Computed values

At the r²SCAN+rVV10 level, the potassium praseodymium bismuth sulfide K2PrBiS4 (space group No. 10) shows a volume per atom of 27 Å³ per atom.

According to r²SCAN, the chromium iron aluminum boride CrFe2AlB4 (space group No. 47) has a volume per atom of 9 Å³ per atom.

According to LDA, PbSi7C2Ge6 (space group No. 44) has a volume per atom of 18 Å³ per atom.

According to MS2, rock-salt HfC (space group No. 225) has a volume per atom of 12 Å³ per atom.